First-principles data

[r2SCAN with spin–orbit coupling] safflorite (cobalt diarsenide) [Pnnm], hole carriers (remark: The undoped crystal's own electrons and holes change the coefficient by 10 μV/K or more up to 10²¹ per cm³ at 300 K, up to 10²¹ at 600 K and up to 10²¹ at 900 K, and the second set's often at heavier doping and lower temperature too. Those values, of which some even have their sign reversed, hang on the overlap, and on giving electrons and holes the same relaxation time. r2SCAN can close a real gap. HSE06 gives these bands no gap): S (300 K, doping 1e+18 cm⁻³) = -8 uV/K, S (300 K, doping 1e+19 cm⁻³) = -8 uV/K, S (300 K, doping 1e+20 cm⁻³) = -8 uV/K, S (300 K, doping 1e+21 cm⁻³) = -8 uV/K
[r2SCAN with spin–orbit coupling] tetragonal NaO2Tb [I4_1/amd], hole carriers: S (300 K, doping 1e+18 cm⁻³) = 721 uV/K, S (300 K, doping 1e+19 cm⁻³) = 523 uV/K, S (300 K, doping 1e+20 cm⁻³) = 331 uV/K, S (300 K, doping 1e+21 cm⁻³) = 158 uV/K
[r2SCAN with spin–orbit coupling] Gd2S3-type scandium oxide [Pnma], hole carriers: S (300 K, doping 1e+18 cm⁻³) = 690 uV/K, S (300 K, doping 1e+19 cm⁻³) = 492 uV/K, S (300 K, doping 1e+20 cm⁻³) = 298 uV/K, S (300 K, doping 1e+21 cm⁻³) = 112 uV/K
[r2SCAN with spin–orbit coupling] rhombohedral GaInO6Zn3 [R3m], n-type carriers: S (300 K, doping 1e+18 cm⁻³) = -302 uV/K, S (300 K, doping 1e+19 cm⁻³) = -128 uV/K, S (300 K, doping 1e+20 cm⁻³) = -34 uV/K
[r2SCAN with spin–orbit coupling] triclinic In2S2Te2Zn [P1], n-type carriers: S (300 K, doping 1e+18 cm⁻³) = -277 uV/K, S (300 K, doping 1e+19 cm⁻³) = -106 uV/K, S (300 K, doping 1e+20 cm⁻³) = -45 uV/K
[HSE06 with spin–orbit coupling] wurtzite-stannite copper zinc silicon sulfide, hole carriers: S (300 K, doping 1e+18 cm⁻³) = 509 uV/K, S (300 K, doping 1e+19 cm⁻³) = 314 uV/K, S (300 K, doping 1e+20 cm⁻³) = 141 uV/K, S (300 K, doping 1e+21 cm⁻³) = 58 uV/K
[HSE06 with spin–orbit coupling] rhombohedral O12TeY6 [R-3], hole carriers: S (300 K, doping 1e+18 cm⁻³) = 767 uV/K, S (300 K, doping 1e+19 cm⁻³) = 569 uV/K, S (300 K, doping 1e+20 cm⁻³) = 371 uV/K, S (300 K, doping 1e+21 cm⁻³) = 178 uV/K
[r2SCAN with spin–orbit coupling] orthorhombic CaLu2O4 [Cmcm], n-type carriers: S (300 K, doping 1e+18 cm⁻³) = -465 uV/K, S (300 K, doping 1e+19 cm⁻³) = -270 uV/K, S (300 K, doping 1e+20 cm⁻³) = -104 uV/K, S (300 K, doping 1e+21 cm⁻³) = -24 uV/K
[r2SCAN with spin–orbit coupling] orthorhombic Mg2O5W [Cmcm], hole carriers: S (300 K, doping 1e+18 cm⁻³) = 597 uV/K, S (300 K, doping 1e+19 cm⁻³) = 400 uV/K, S (300 K, doping 1e+20 cm⁻³) = 212 uV/K, S (300 K, doping 1e+21 cm⁻³) = 76 uV/K
[HSE06 with spin–orbit coupling] cubic bismuth platinate [Fd-3m], hole carriers: S (300 K, doping 1e+18 cm⁻³) = 522 uV/K, S (300 K, doping 1e+19 cm⁻³) = 326 uV/K, S (300 K, doping 1e+20 cm⁻³) = 148 uV/K, S (300 K, doping 1e+21 cm⁻³) = 42 uV/K
[r2SCAN with spin–orbit coupling] rhombohedral AsCa2I [R-3m], n-type carriers: S (300 K, doping 1e+18 cm⁻³) = -507 uV/K, S (300 K, doping 1e+19 cm⁻³) = -311 uV/K, S (300 K, doping 1e+20 cm⁻³) = -133 uV/K, S (300 K, doping 1e+21 cm⁻³) = -35 uV/K
[r2SCAN with spin–orbit coupling] tetragonal BiGaHf2Ni2 [I-42d], hole carriers (remark: The undoped crystal's own electrons and holes change the coefficient by 10 μV/K or more up to 10¹⁹ per cm³ at 600 K and up to 10²⁰ at 900 K, and the second set's often at heavier doping and lower temperature too. Those values, of which some even have their sign reversed, hang on the gap, and on giving electrons and holes the same relaxation time. HSE06 gives these bands a gap of 0.42 eV): S (300 K, doping 1e+18 cm⁻³) = 585 uV/K, S (300 K, doping 1e+19 cm⁻³) = 390 uV/K, S (300 K, doping 1e+20 cm⁻³) = 212 uV/K, S (300 K, doping 1e+21 cm⁻³) = 69 uV/K
[r2SCAN with spin–orbit coupling] hexagonal BaPt [P6_3/mmc], hole carriers (remark: The undoped crystal's own electrons and holes change the coefficient by 10 μV/K or more up to 10²¹ per cm³ at 300 K, up to 10²¹ at 600 K and up to 10²¹ at 900 K, and the second set's often at heavier doping and lower temperature too. Those values, of which some even have their sign reversed, hang on the overlap, and on giving electrons and holes the same relaxation time. HSE06 gives these bands no gap): S (300 K, doping 1e+18 cm⁻³) = -10 uV/K, S (300 K, doping 1e+19 cm⁻³) = -10 uV/K, S (300 K, doping 1e+20 cm⁻³) = -8 uV/K, S (300 K, doping 1e+21 cm⁻³) = 16 uV/K
[HSE06 with spin–orbit coupling] chalcopyrite zinc silicon phosphide, hole carriers: S (300 K, doping 1e+18 cm⁻³) = 470 uV/K, S (300 K, doping 1e+19 cm⁻³) = 288 uV/K, S (300 K, doping 1e+20 cm⁻³) = 151 uV/K, S (300 K, doping 1e+21 cm⁻³) = 54 uV/K
[r2SCAN with spin–orbit coupling] half-Heusler HfRhSb, n-type carriers (remark: The undoped crystal's own electrons and holes change the coefficient by 10 μV/K or more up to 10¹⁸ per cm³ at 900 K, and the second set's often at heavier doping and lower temperature too. Those values hang on the gap, and on giving electrons and holes the same relaxation time. HSE06 gives these bands a gap of 1.44 eV): S (300 K, doping 1e+18 cm⁻³) = -643 uV/K, S (300 K, doping 1e+19 cm⁻³) = -445 uV/K, S (300 K, doping 1e+20 cm⁻³) = -251 uV/K, S (300 K, doping 1e+21 cm⁻³) = -91 uV/K
[r2SCAN with spin–orbit coupling] Ba2VO2F5 [P-1], holes (remark: The holes are so heavy that they may hop rather than move in bands, which the calculation assumes): S (300 K, doping 1e+18 cm⁻³) = 749 uV/K, S (300 K, doping 1e+19 cm⁻³) = 551 uV/K, S (300 K, doping 1e+20 cm⁻³) = 351 uV/K, S (300 K, doping 1e+21 cm⁻³) = 144 uV/K
[HSE06 with spin–orbit coupling] tetragonal Ga2GeMgN4 [I-42m], n-type carriers: S (300 K, doping 1e+18 cm⁻³) = -301 uV/K, S (300 K, doping 1e+19 cm⁻³) = -126 uV/K, S (300 K, doping 1e+20 cm⁻³) = -33 uV/K
[r2SCAN with spin–orbit coupling] HfSnO3 [R-3], electrons: S (300 K, doping 1e+18 cm⁻³) = -676 uV/K, S (300 K, doping 1e+19 cm⁻³) = -478 uV/K, S (300 K, doping 1e+20 cm⁻³) = -281 uV/K, S (300 K, doping 1e+21 cm⁻³) = -92 uV/K
[r2SCAN with spin–orbit coupling] tetragonal Ag2GaInTe4 [I-42m], n-type carriers (remark: The undoped crystal's own electrons and holes change the coefficient by 10 μV/K or more up to 10¹⁹ per cm³ at 600 K and up to 10¹⁹ at 900 K, and the second set's often at heavier doping and lower temperature too. Those values hang on the gap, and on giving electrons and holes the same relaxation time. r2SCAN usually makes a gap too narrow. HSE06 gives these bands a gap of 0.43 eV): S (300 K, doping 1e+18 cm⁻³) = -116 uV/K, S (300 K, doping 1e+19 cm⁻³) = -98 uV/K, S (300 K, doping 1e+20 cm⁻³) = -53 uV/K
[HSE06 with spin–orbit coupling] Cu2ZnSiSe2S2 [Fmm2], electrons: S (300 K, doping 1e+18 cm⁻³) = -290 uV/K, S (300 K, doping 1e+19 cm⁻³) = -119 uV/K, S (300 K, doping 1e+20 cm⁻³) = -42 uV/K
[HSE06 with spin–orbit coupling] monoclinic S8Si2SrY2 [Cc], hole carriers (remark: The holes are so heavy that they may hop rather than move in bands, which the calculation assumes): S (300 K, doping 1e+18 cm⁻³) = 691 uV/K, S (300 K, doping 1e+19 cm⁻³) = 493 uV/K, S (300 K, doping 1e+20 cm⁻³) = 294 uV/K
[r2SCAN with spin–orbit coupling] delafossite copper indium oxide [R-3m], n-type carriers (remark: The undoped crystal's own electrons and holes change the coefficient by 10 μV/K or more up to 10¹⁸ per cm³ at 600 K and up to 10¹⁹ at 900 K, and the second set's often at heavier doping and lower temperature too. Those values hang on the gap, and on giving electrons and holes the same relaxation time. r2SCAN usually makes a gap too narrow. HSE06 gives these bands a gap of 1.68 eV): S (300 K, doping 1e+18 cm⁻³) = -407 uV/K, S (300 K, doping 1e+19 cm⁻³) = -216 uV/K, S (300 K, doping 1e+20 cm⁻³) = -70 uV/K
[HSE06 with spin–orbit coupling] orthorhombic Ca2NO3P [Pnma], n-type carriers: S (300 K, doping 1e+18 cm⁻³) = -422 uV/K, S (300 K, doping 1e+19 cm⁻³) = -228 uV/K, S (300 K, doping 1e+20 cm⁻³) = -80 uV/K, S (300 K, doping 1e+21 cm⁻³) = -40 uV/K
[r2SCAN with spin–orbit coupling] hexagonal AgPrSn [P6_3mc], hole carriers (remark: The undoped crystal's own electrons and holes change the coefficient by 10 μV/K or more up to 10²⁰ per cm³ at 300 K, up to 10²⁰ at 600 K and up to 10²⁰ at 900 K, and the second set's often at heavier doping and lower temperature too. Those values, of which some even have their sign reversed, hang on the overlap, and on giving electrons and holes the same relaxation time. r2SCAN can close a real gap. In the DFT code and without spin-orbit coupling, HSE06 gives these bands no gap): S (300 K, doping 1e+18 cm⁻³) = -21 uV/K, S (300 K, doping 1e+19 cm⁻³) = -21 uV/K, S (300 K, doping 1e+20 cm⁻³) = -18 uV/K, S (300 K, doping 1e+21 cm⁻³) = 19 uV/K